DFT results

According to r2SCAN meta-GGA, tetragonal MnPd9Pt2 [P4/mmm, #123] has a plasma frequency ωp of 4.85 eV, a r.m.s. Fermi speed of 3.49 ×10⁵ m/s, a resistivity–mean free path product (ρλ) of 9.81 ×10⁻¹⁶ Ω m², a minimum plasma frequency of 4.28 eV, a maximum plasma energy ħω_p of 5.12 eV and a ρλ along the most favorable axis of 8.73 ×10⁻¹⁶ Ω m². According to r2SCAN meta-GGA, SrAg2Au [R3m] has a plasma frequency ωp of 5.01 eV, a r.m.s. Fermi speed of 8.72 ×10⁵ m/s, a resistivity–mean free path product (ρλ) of 18.0 ×10⁻¹⁶ Ω m², a minimum plasma frequency of 3.65 eV, a maximum plasma energy ħω_p of 5.57 eV and a ρλ along the most favorable axis of 15.3 ×10⁻¹⁶ Ω m². According to r2SCAN meta-GGA, tetragonal Mn2RhAuN [P4/mmm, #123] has a plasma frequency ωp of 3.43 eV, a r.m.s. Fermi speed of 3.78 ×10⁵ m/s, a resistivity–mean free path product (ρλ) of 17.9 ×10⁻¹⁶ Ω m², a minimum plasma frequency of 2.78 eV, a maximum plasma energy ħω_p of 4.46 eV and a ρλ along the most favorable axis of 12.0 ×10⁻¹⁶ Ω m². At the r2SCAN meta-GGA level, monoclinic SrCa3Au [Cm, #8] shows a plasma frequency ωp of 2.34 eV, a r.m.s. Fermi speed of 3.05 ×10⁵ m/s, a resistivity–mean free path product (ρλ) of 30.1 ×10⁻¹⁶ Ω m², a minimum plasma frequency of 2.04 eV, a maximum plasma energy ħω_p of 2.59 eV and a ρλ along the most favorable axis of 25.7 ×10⁻¹⁶ Ω m². According to r2SCAN meta-GGA, orthorhombic NbPd5Pt6 [Immm, #71] has a plasma frequency ωp of 3.99 eV, a r.m.s. Fermi speed of 2.88 ×10⁵ m/s, a resistivity–mean free path product (ρλ) of 10.4 ×10⁻¹⁶ Ω m², a minimum plasma frequency of 3.86 eV, a maximum plasma energy ħω_p of 4.17 eV and a ρλ along the most favorable axis of 9.14 ×10⁻¹⁶ Ω m². According to r2SCAN meta-GGA, cubic La8MgAl7O24 [Pm-3m, #221] has a plasma frequency ωp of 1.25 eV, a r.m.s. Fermi speed of 1.32 ×10⁵ m/s and a resistivity–mean free path product (ρλ) of 44.2 ×10⁻¹⁶ Ω m². According to r2SCAN meta-GGA, La5Y3 [P4/mmm] has a plasma frequency ωp of 3.02 eV, a r.m.s. Fermi speed of 3.56 ×10⁵ m/s, a resistivity–mean free path product (ρλ) of 20.7 ×10⁻¹⁶ Ω m², a minimum plasma frequency of 1.38 eV, a maximum plasma energy ħω_p of 3.57 eV and a ρλ along the most favorable axis of 14.8 ×10⁻¹⁶ Ω m². According to r2SCAN meta-GGA, tetragonal Ni4Pt3 [I4/mmm, #139] has a plasma frequency ωp of 6.32 eV, a r.m.s. Fermi speed of 4.93 ×10⁵ m/s, a resistivity–mean free path product (ρλ) of 7.51 ×10⁻¹⁶ Ω m², a minimum plasma frequency of 5.27 eV, a maximum plasma energy ħω_p of 6.79 eV and a ρλ along the most favorable axis of 6.44 ×10⁻¹⁶ Ω m². At the r2SCAN meta-GGA level, hexagonal YAgGe [P-62m, #189] shows a plasma frequency ωp of 1.28 eV, a r.m.s. Fermi speed of 3.71 ×10⁵ m/s, a resistivity–mean free path product (ρλ) of 122 ×10⁻¹⁶ Ω m², a minimum plasma frequency of 0.83 eV, a maximum plasma energy ħω_p of 1.89 eV and a ρλ along the most favorable axis of 61.0 ×10⁻¹⁶ Ω m². At the r2SCAN meta-GGA level, orthorhombic V3W2Cr [Cmmm, #65] shows a plasma frequency ωp of 5.33 eV, a r.m.s. Fermi speed of 4.39 ×10⁵ m/s, a resistivity–mean free path product (ρλ) of 8.44 ×10⁻¹⁶ Ω m², a minimum plasma frequency of 3.85 eV, a maximum plasma energy ħω_p of 6.50 eV and a ρλ along the most favorable axis of 5.63 ×10⁻¹⁶ Ω m². At the r²SCAN+rVV10 level, orthorhombic NiTiTe2 [Pmna, #53] shows a plasma frequency ωp of 1.83 eV, a r.m.s. Fermi speed of 3.72 ×10⁵ m/s, a resistivity–mean free path product (ρλ) of 57.2 ×10⁻¹⁶ Ω m², a minimum plasma frequency of 0.98 eV, a maximum plasma energy ħω_p of 2.45 eV and a ρλ along the most favorable axis of 33.3 ×10⁻¹⁶ Ω m². According to r2SCAN meta-GGA, Nb3Rh2Pt [P4/mmm] has a plasma frequency ωp of 6.49 eV, a r.m.s. Fermi speed of 5.64 ×10⁵ m/s, a resistivity–mean free path product (ρλ) of 7.06 ×10⁻¹⁶ Ω m², a minimum plasma frequency of 5.67 eV, a maximum plasma energy ħω_p of 6.86 eV and a ρλ along the most favorable axis of 6.37 ×10⁻¹⁶ Ω m². According to r2SCAN meta-GGA, tetragonal FeCo2Al3 [P4/mmm, #123] has a plasma frequency ωp of 3.28 eV, a r.m.s. Fermi speed of 4.74 ×10⁵ m/s, a resistivity–mean free path product (ρλ) of 22.6 ×10⁻¹⁶ Ω m², a minimum plasma frequency of 3.13 eV, a maximum plasma energy ħω_p of 3.55 eV and a ρλ along the most favorable axis of 22.0 ×10⁻¹⁶ Ω m². At the r2SCAN meta-GGA level, La2Pd5Ga5 [Pmmm] shows a plasma frequency ωp of 4.48 eV, a r.m.s. Fermi speed of 5.27 ×10⁵ m/s, a resistivity–mean free path product (ρλ) of 14.1 ×10⁻¹⁶ Ω m², a minimum plasma frequency of 4.38 eV, a maximum plasma energy ħω_p of 4.54 eV and a ρλ along the most favorable axis of 13.4 ×10⁻¹⁶ Ω m². According to r2SCAN meta-GGA, tetragonal Y2FeCoSi2 [P-4m2, #115] has a plasma frequency ωp of 3.24 eV, a r.m.s. Fermi speed of 3.71 ×10⁵ m/s, a resistivity–mean free path product (ρλ) of 17.7 ×10⁻¹⁶ Ω m², a minimum plasma frequency of 2.71 eV, a maximum plasma energy ħω_p of 3.47 eV and a ρλ along the most favorable axis of 15.2 ×10⁻¹⁶ Ω m². At the r²SCAN+U level, monoclinic Rb3Ag2PuCl9 [C2/m, #12] shows a plasma frequency ωp of 0.55 eV, a r.m.s. Fermi speed of 0.98 ×10⁵ m/s, a resistivity–mean free path product (ρλ) of 174 ×10⁻¹⁶ Ω m², a minimum plasma frequency of 0.48 eV, a maximum plasma energy ħω_p of 0.59 eV and a ρλ along the most favorable axis of 153 ×10⁻¹⁶ Ω m². At the r2SCAN meta-GGA level, triclinic Ti5Ta4Nb2 [P-1, #2] shows a plasma frequency ωp of 3.54 eV, a r.m.s. Fermi speed of 2.47 ×10⁵ m/s, a resistivity–mean free path product (ρλ) of 10.6 ×10⁻¹⁶ Ω m², a minimum plasma frequency of 3.41 eV, a maximum plasma energy ħω_p of 3.68 eV and a ρλ along the most favorable axis of 9.86 ×10⁻¹⁶ Ω m². At the r2SCAN meta-GGA level, orthorhombic Y2ReC2 [Pnma, #62] shows a plasma frequency ωp of 2.60 eV, a r.m.s. Fermi speed of 3.23 ×10⁵ m/s, a resistivity–mean free path product (ρλ) of 26.6 ×10⁻¹⁶ Ω m², a minimum plasma frequency of 2.21 eV, a maximum plasma energy ħω_p of 2.89 eV and a ρλ along the most favorable axis of 20.7 ×10⁻¹⁶ Ω m². At the r2SCAN meta-GGA level, orthorhombic MgPt2Cu [Cmmm, #65] shows a plasma frequency ωp of 6.45 eV, a r.m.s. Fermi speed of 8.14 ×10⁵ m/s, a resistivity–mean free path product (ρλ) of 9.96 ×10⁻¹⁶ Ω m², a minimum plasma frequency of 5.76 eV, a maximum plasma energy ħω_p of 6.93 eV and a ρλ along the most favorable axis of 8.91 ×10⁻¹⁶ Ω m². At the r2SCAN meta-GGA level, tetragonal Ti5B2Bi [I4/mcm, #140] shows a plasma frequency ωp of 2.22 eV, a r.m.s. Fermi speed of 1.80 ×10⁵ m/s, a resistivity–mean free path product (ρλ) of 20.9 ×10⁻¹⁶ Ω m², a minimum plasma frequency of 2.02 eV, a maximum plasma energy ħω_p of 2.32 eV and a ρλ along the most favorable axis of 19.7 ×10⁻¹⁶ Ω m². According to r2SCAN meta-GGA, LaAgSbO [P4/nmm] has a plasma frequency ωp of 3.48 eV, a r.m.s. Fermi speed of 6.52 ×10⁵ m/s, a resistivity–mean free path product (ρλ) of 27.4 ×10⁻¹⁶ Ω m², a minimum plasma frequency of 0.54 eV, a maximum plasma energy ħω_p of 4.25 eV and a ρλ along the most favorable axis of 18.5 ×10⁻¹⁶ Ω m². At the r2SCAN meta-GGA level, tetragonal Ba5Ga2Sb [I4/mcm, #140] shows a plasma frequency ωp of 1.77 eV, a r.m.s. Fermi speed of 3.34 ×10⁵ m/s, a resistivity–mean free path product (ρλ) of 56.0 ×10⁻¹⁶ Ω m², a minimum plasma frequency of 1.01 eV, a maximum plasma energy ħω_p of 2.04 eV and a ρλ along the most favorable axis of 42.6 ×10⁻¹⁶ Ω m². According to r2SCAN meta-GGA, ZrMoGa [Imma] has a plasma frequency ωp of 4.32 eV, a r.m.s. Fermi speed of 4.19 ×10⁵ m/s, a resistivity–mean free path product (ρλ) of 11.9 ×10⁻¹⁶ Ω m², a minimum plasma frequency of 4.04 eV, a maximum plasma energy ħω_p of 4.54 eV and a ρλ along the most favorable axis of 10.8 ×10⁻¹⁶ Ω m². At the r2SCAN meta-GGA level, cubic Ag2Mg2F7 [Fd-3m, #227] shows a plasma frequency ωp of 0.48 eV, a r.m.s. Fermi speed of 0.73 ×10⁵ m/s, a resistivity–mean free path product (ρλ) of 194 ×10⁻¹⁶ Ω m² and a spin polarization of the current of -100 %. According to r²SCAN+U, orthorhombic Y2CoO5 [Pnma, #62] has a plasma frequency ωp of 0.94 eV, a r.m.s. Fermi speed of 1.92 ×10⁵ m/s, a resistivity–mean free path product (ρλ) of 118 ×10⁻¹⁶ Ω m², a minimum plasma frequency of 0.40 eV, a maximum plasma energy ħω_p of 1.33 eV and a ρλ along the most favorable axis of 65.0 ×10⁻¹⁶ Ω m². At the r2SCAN meta-GGA level, monoclinic V4Ru5Ir [C2/m, #12] shows a plasma frequency ωp of 3.26 eV, a r.m.s. Fermi speed of 2.91 ×10⁵ m/s, a resistivity–mean free path product (ρλ) of 15.4 ×10⁻¹⁶ Ω m², a minimum plasma frequency of 2.32 eV, a maximum plasma energy ħω_p of 3.73 eV and a ρλ along the most favorable axis of 12.2 ×10⁻¹⁶ Ω m². According to r2SCAN meta-GGA, Sc8Ag2In [C2/m] has a plasma frequency ωp of 1.37 eV, a r.m.s. Fermi speed of 1.51 ×10⁵ m/s, a resistivity–mean free path product (ρλ) of 43.0 ×10⁻¹⁶ Ω m², a minimum plasma frequency of 1.13 eV, a maximum plasma energy ħω_p of 1.67 eV and a ρλ along the most favorable axis of 32.5 ×10⁻¹⁶ Ω m². At the r2SCAN meta-GGA level, orthorhombic HfNbB4 [Immm, #71] shows a plasma frequency ωp of 6.63 eV, a r.m.s. Fermi speed of 8.21 ×10⁵ m/s, a resistivity–mean free path product (ρλ) of 9.79 ×10⁻¹⁶ Ω m², a minimum plasma frequency of 6.11 eV, a maximum plasma energy ħω_p of 7.00 eV and a ρλ along the most favorable axis of 9.10 ×10⁻¹⁶ Ω m². At the r²SCAN+rVV10 level, tetragonal LaMg2Sb2 [I4/mmm, #139] shows a plasma frequency ωp of 2.70 eV, a r.m.s. Fermi speed of 4.85 ×10⁵ m/s, a resistivity–mean free path product (ρλ) of 33.8 ×10⁻¹⁶ Ω m², a minimum plasma frequency of 2.15 eV, a maximum plasma energy ħω_p of 3.56 eV and a ρλ along the most favorable axis of 20.9 ×10⁻¹⁶ Ω m². According to r2SCAN meta-GGA, monoclinic MgPd3P2 [C2/m, #12] has a plasma frequency ωp of 2.64 eV, a r.m.s. Fermi speed of 3.92 ×10⁵ m/s, a resistivity–mean free path product (ρλ) of 30.1 ×10⁻¹⁶ Ω m², a minimum plasma frequency of 2.05 eV, a maximum plasma energy ħω_p of 3.35 eV and a ρλ along the most favorable axis of 20.8 ×10⁻¹⁶ Ω m². According to r2SCAN meta-GGA, orthorhombic LaPdCd2 [Cmcm, #63] has a plasma frequency ωp of 3.40 eV, a r.m.s. Fermi speed of 5.00 ×10⁵ m/s, a resistivity–mean free path product (ρλ) of 22.9 ×10⁻¹⁶ Ω m², a minimum plasma frequency of 2.41 eV, a maximum plasma energy ħω_p of 4.38 eV and a ρλ along the most favorable axis of 14.2 ×10⁻¹⁶ Ω m². At the r2SCAN meta-GGA level, monoclinic CaAuGaAl [C2/m, #12] shows a plasma frequency ωp of 4.59 eV, a r.m.s. Fermi speed of 7.66 ×10⁵ m/s, a resistivity–mean free path product (ρλ) of 18.9 ×10⁻¹⁶ Ω m², a minimum plasma frequency of 4.07 eV, a maximum plasma energy ħω_p of 5.36 eV and a ρλ along the most favorable axis of 13.9 ×10⁻¹⁶ Ω m².